Computed values

r²SCAN run on AuSnSb in P63/mmc finished: conventional cell volume = 299.0 Å³, number of formula units Z = 4
r²SCAN run on NpRh3 in Pm-3m finished: conventional cell volume (Z = 1) = 64.96 Å³, volume per atom = 16.24 Å³